Calculated properties

compound & space group & case & method & result \\
\hline
C$_{18}$H$_{17}$FO$_{4}$ & P$\bar{1}$ & - & r²SCAN+rVV10 & hole mass (at 3° from [1−10]) 2.0 m_e; hole mass (at 15° from [110]) 8.6 m_e; hole mass (at 14° from the normal to the ab plane) 20 m_e \\
CoGe$_{2}$SrZn & I$\bar{4}$m2 & - & DFT (r2SCAN) & states at the Fermi level per eV per atom of its element (Sr 4d) 0.20; states at the Fermi level per eV per atom of its element (Co 3d) 0.63; states at the Fermi level per eV per atom of its element (Zn 3d) 0.008; states at the Fermi level per eV per atom of its element (Ge 4s) 0.013; states at the Fermi level per eV per atom of its element (Ge 4p) 0.17 \\
Fe3Ga & Immm & +2% uniaxial strain along [010], other dimensions held & hybrid DFT (HSE06) & magnetic moment 2.19 μB/atom \\
Ag2BeSnTe4 & I-42m & - & r²SCAN+rVV10 & interband ε2 (0.5 eV) 4.7; interband ε2 (0.75 eV) 5.9; interband ε2 (1 eV) 3.2; interband ε2 (1.25 eV) 2.8; interband ε2 (1.5 eV) 3.5; interband ε2 (2 eV) 3.1 \\